| Formula | Space group | Functional | Result |
|---|---|---|---|
| TiMo | Cmmm | LDA | cell length a 3.105 angstrom; b 4.595 angstrom; lattice constant c 4.195 angstrom; ρ 7.981 g/cm^3; average distance from each atom to its closest neighbor 2.609 angstrom; min. internuclear distance 2.609 angstrom |
| Ti3AlGe | Pm-3m | PBEsol | DOS near EF (about ±0.2 eV) 0.934 states/eV per atom; Voigt–Reuss–Hill shear modulus 42.66 GPa; modulus of elasticity (Hill average) 111.6 GPa; single-crystal elastic constant C11 273.0 GPa; single-crystal elastic constant C12 9.23 GPa; single-crystal elastic constant C44 15.17 GPa |